Hf2ZnSb3 in P-4m2, No. 115 by DFT-r2SCAN → reflectivity for light of wavelength 450 nm 44 %, reflectivity for light of wavelength 550 nm 40 %, reflectivity for light of wavelength 633 nm 48 %, reflectivity for light of wavelength 650 nm 48 %
Mg2CuGa8 in P4/mmm by DFT-r2SCAN → reflectivity for light of wavelength 450 nm 84 %, reflectivity for light of wavelength 550 nm 83 %, reflectivity for light of wavelength 633 nm 84 %, reflectivity for light of wavelength 650 nm 84 %
SrPd2As2 in P4/mmm, No. 123 by DFT-r2SCAN → reflectivity for light of wavelength 450 nm 38 %, reflectivity for light of wavelength 550 nm 45 %, reflectivity for light of wavelength 633 nm 45 %, reflectivity for light of wavelength 650 nm 44 %
ZrPt5Au2 in Fmmm, No. 69 by DFT-r2SCAN → reflectivity for light of wavelength 450 nm 64 %, reflectivity for light of wavelength 550 nm 68 %, reflectivity for light of wavelength 633 nm 63 %, reflectivity for light of wavelength 650 nm 64 %
NbRuPd2 in Pmma by DFT-r2SCAN → reflectivity for light of wavelength 450 nm 63 %, reflectivity for light of wavelength 550 nm 65 %, reflectivity for light of wavelength 633 nm 63 %, reflectivity for light of wavelength 650 nm 63 %
VRu2Rh in P4/mmm, No. 123 by DFT-r2SCAN → reflectivity for light of wavelength 450 nm 74 %, reflectivity for light of wavelength 550 nm 73 %, reflectivity for light of wavelength 633 nm 70 %, reflectivity for light of wavelength 650 nm 69 %
CoZnGe in P42/mmc by DFT-r2SCAN → reflectivity for light of wavelength 450 nm 39 %, reflectivity for light of wavelength 550 nm 35 %, reflectivity for light of wavelength 633 nm 32 %, reflectivity for light of wavelength 650 nm 33 %
BaCu7Zn5 in Imm2, No. 44 by DFT-r2SCAN → reflectivity for light of wavelength 450 nm 59 %, reflectivity for light of wavelength 550 nm 69 %, reflectivity for light of wavelength 633 nm 76 %, reflectivity for light of wavelength 650 nm 76 %
ScTi4S8 in R-3m, No. 166 by DFT-r2SCAN → reflectivity for light of wavelength 450 nm 20 %, reflectivity for light of wavelength 550 nm 42 %, reflectivity for light of wavelength 633 nm 40 %, reflectivity for light of wavelength 650 nm 39 %
ZrNb7 in R-3m by DFT-r2SCAN → reflectivity for light of wavelength 450 nm 56 %, reflectivity for light of wavelength 550 nm 51 %, reflectivity for light of wavelength 633 nm 55 %, reflectivity for light of wavelength 650 nm 57 %
Y5TeSe5 in C2/m by r2SCAN+rVV10 → reflectivity for light of wavelength 450 nm 16 %, reflectivity for light of wavelength 550 nm 8 %, reflectivity for light of wavelength 633 nm 11 %, reflectivity for light of wavelength 650 nm 14 %
La4RhSe2S in P2/m, No. 10 by r2SCAN+rVV10 → reflectivity for light of wavelength 450 nm 34 %, reflectivity for light of wavelength 550 nm 24 %, reflectivity for light of wavelength 633 nm 30 %, reflectivity for light of wavelength 650 nm 31 %